compound, symmetry, method, volume of the unit cell (Z = 4) [Å³]
SrMoS4, C2/m, vdW-DF3-opt2, 643.4